Computed values

LaIrAsO (space group P4/nmm); r2SCAN meta-GGA; elastic constant C11: 230 GPa; elastic constant C12: 90.5 GPa; elastic constant C13: 74.2 GPa; elastic constant C33: 126 GPa; elastic constant C44: 51.7 GPa; elastic constant C66: 93.6 GPa
YCuSnSe2S (space group Cmcm), electrons; r2SCAN + spin-orbit coupling; S at carrier concentration 1e+18 cm⁻³ and T = 300 K: -589 μV/K; S at carrier concentration 1e+19 cm⁻³ and T = 300 K: -393 μV/K; S at carrier concentration 1e+20 cm⁻³ and T = 300 K: -209 μV/K; S at carrier concentration 1e+21 cm⁻³ and T = 300 K: -69 μV/K
Au2SnSb (space group P-6m2); r2SCAN meta-GGA; spin polarization of the current (negative for minority spin): 0.00 %; min. plasma freq. over all directions: 6.06 eV; maximum plasma frequency over all directions: 6.89 eV; resistivity–mean free path product: 11.9 10⁻¹⁶ Ω m²; ρ × λ (best axis): 11.3 10⁻¹⁶ Ω m²; resistivity scaling figure of merit ρ0 × λ (worst axis): 13.3 10⁻¹⁶ Ω m²
C14H12Br2O6Zn (space group C2/c); r2SCAN+rVV10; number of 2p electrons per oxygen atom in filled states: 4.9; O 2p-band center vs. VBM (occupied states): -3.68 eV; number of 4p electrons per bromine atom in filled states: 5.0; Br 4p-band center vs. VBM (occupied states): -1.89 eV
Rb4Ac3PuTe8 (space group R-3m); r2SCAN+rVV10; shortest Pu–Te bond length: 3.21 angstrom; shortest Ac–Te bond length: 3.33 angstrom; shortest Rb–Te bond length: 3.64 angstrom
In2Al3As4Bi (space group R3m); DFT (PBEsol); lowest zone-centre optic mode frequency (negative when imaginary): 27.91 1/cm; average κL at room temperature: 7.890 W m-1 K-1; phonon thermal conductivity κph in the plane normal to c at room temperature: 9.858 W m-1 K-1; lattice thermal conductivity (κxx + κyy + κzz)/3 at room temperature with one isotope per element: 7.894 W m-1 K-1
ordered Sr0.25Ca0.75Mn2O4 (space group P2_1/m); r2SCAN+U; maximum on-site magnetic moment: 3.30 Bohr magnetons; volume magnetization μ0M: 0.00 T; min(E_non-FM) − EFM: -34 meV per magnetic atom
Pt3Ag5 (space group C2/m); r2SCAN meta-GGA; optical dielectric constant (real part, 633 nm): -11; imaginary part of the relative permittivity at 633 nm: 17
HfZrC (space group P3m1); DFT (PBEsol); atomic volume: 16.5 Å^3/atom
TaMo6 (space group R-3m), +1% biaxial strain in the (0001) plane; DFT (PBEsol); lowest zone-centre optic mode frequency (negative when imaginary): 156.0 1/cm
theta-alumina (space group C2/m); r2SCAN meta-GGA; number of 3p electrons per aluminum atom in filled states: 0.7; Al 3p-band center vs. VBM (occupied states): -3.98 eV; number of 2p electrons per oxygen atom in filled states: 5.2; O 2p-band center vs. VBM (occupied states): -2.91 eV
TaFeCoZn (space group F-43m); r2SCAN meta-GGA; avg. spin mag. moment per Fe (own + induced): 1.47 Bohr magnetons; avg. spin mag. moment per Co (own + induced): 0.96 Bohr magnetons
MgSc2Se3 (space group Immm); r2SCAN meta-GGA; daylight transmittance of a 10 nm film: 87 %; hyperbolic bandwidth: 0.00 eV; average imaginary part of the interband relative permittivity (800–2500 nm): 11
Sn4PTe2Se (space group P2/m); r2SCAN+rVV10; reflectance (λ = 450 nm): 70 %; reflectance (λ = 550 nm): 72 %; reflectance (λ = 633 nm): 72 %; reflectance (λ = 650 nm): 72 %
ordered Mg0.5Zn0.5O (space group Pmc2_1), point defect P_O (next to 3 Mg and 1 Zn), 1 in 16; r2SCAN+D3(BJ); substitution energy: 7.14 eV
(102)-oriented SrZnSbF surface (space group P4/nmm), ZnF-terminated, with Sb beneath, from the bulk band edges; HSE06 hybrid DFT; surface ionization energy: 3.74 eV
Ca2TiPd3Sb4 (space group P-4m2); r2SCAN meta-GGA; magnitude of the Ti spin magnetic moment with spin-orbit coupling: 0.59 Bohr magnetons
CuCd2InS4 (space group I-42m); r2SCAN meta-GGA; maximum longitudinal piezoelectric coefficient e33*: 0.33 C m⁻²; maximum d33 over all directions: 5.2 pC/N; largest shear piezoelectric strain coefficient: 9.2 pC/N; hydrostatic charge coefficient dh (absolute value): 0.0 pC/N; max. longitudinal piezo voltage constant g: 54.7 mV m/N; maximum thickness-mode electromechanical coupling coefficient k_t²: 1.0 %
Sr(OH)I (strontium hydroxide iodide) (space group Pnma); r2SCAN meta-GGA; square root of the a-axis mean-square displacement of H at 298 K: 0.212 angstrom; RMS atomic displacement (H, b axis, 298 K): 0.249 angstrom; square root of the c-axis mean-square displacement (MSD) of H at 298 K: 0.198 angstrom; square root of the a-axis mean-square displacement of I at 298 K: 0.135 angstrom; RMS atomic displacement (I, b axis, 298 K): 0.143 angstrom; square root of the c-axis mean-square displacement (MSD) of I at 298 K: 0.144 angstrom
SrPtGa (space group P6_3/mmc); r2SCAN meta-GGA; theoretical band gap with SOC: 0.00 eV
SrSmAlO4 (space group I4mm); HSE06 hybrid DFT (remark: 4f levels left out); theoretical direct band gap: 5.21 eV
CeVSb3 (space group Pbcm); r2SCAN+rVV10; N(EF) with SOC: 0.53 per eV per atom
w-aluminum nitride, nearest-neighbor O_N–S_N pair; r2SCAN meta-GGA; (2+/0) CTL above the VBM: 3.76 eV
tetragonal silicon disulfide; HSE06 hybrid DFT; theoretical direct band gap: 4.42 eV; density ρ: 2.26 g/cm3; energy above the lowest-energy combination of other phases: 55 meV per atom; vs experimental value: SiS2 (Ibam): density 2020 kg/m³ (298 K)
Ca3Os4Ge4 (space group I-43m); r2SCAN meta-GGA; density ρ: 8.88 g/cm3; cohesion energy: 5.27 eV/atom; DOS(EF): 0.534 per eV per atom
ordered Hg0.5Cd0.5Se (space group P3m1); r2SCAN + spin-orbit coupling (remark: The undoped crystal's own electrons and holes change the coefficient by 10 μV/K or more up to 10¹⁹ per cm³ at 300 K, up to 10¹⁹ at 600 K and up to 10²⁰ at 900 K, and the second set's often at heavier doping and lower temperature too. Those values, of which some even have their sign reversed, hang on the gap, and on giving electrons and holes the same relaxation time. r2SCAN usually makes a gap too narrow. HSE06 gives these bands a gap of 0.47 eV); carrier concentration n = p in the undoped material at room temperature: 2.9e+17 cm^-3; carrier concentration n = p in the undoped material at 600 K: 2e+18 cm^-3; carrier concentration n = p in the undoped material at 900 K: 5.7e+18 cm^-3
RbPbSbCl6 (space group P312), at 1 GPa; DFT (PBEsol); lowest zone-centre optic mode frequency (negative when imaginary): -32.96 1/cm; mean clamped-ion dielectric constant: 3.521; isotropically averaged refractive index n(λ → ∞): 1.876; optical birefringence (extraordinary minus ordinary): -0.173
CuGaCrO4 (space group P4_122); r2SCAN+U; volume magnetization μ0M: 0.33 T
Ba2TeF2 (space group I4/mmm); r2SCAN+rVV10; n-type DOS effective mass: 0.72 m_0; electron effective density of states (Nc) at room temperature: 1.5e+19 cm^-3; splitting between the lowest and second-lowest conduction bands: 0.32 eV; mh*: 0.87 m_0; effective hole mass for density of states calculations: 11 m_0; effective density of states in the valence band at room temperature: 8.6e+20 cm^-3
Ti4CoZn (space group P4/mmm); r2SCAN meta-GGA; magnetic moment per atom: 0.00 μB per atom
a-TiO (atomic ratio Ti:O = 33.3:66.7), point defect Cr_Ti, mean over sites; HSE06 hybrid DFT (remark: this method failed its lab check; a learned potential made the glass; the carrier often lies away from the defect); (-/2-) CTL above the VBM: 3.69 eV; (-/2-) CTL below the CBM: 0.55 eV
LaPtAuGa2 (space group P4/nmm); r2SCAN meta-GGA; rigidity modulus: 28.6 GPa; Young's modulus E: 79.1 GPa; transverse contraction ratio: 0.39; density ρ: 11 g/cm3; bulk modulus (K): 115 GPa; universal elastic anisotropy index: 1.8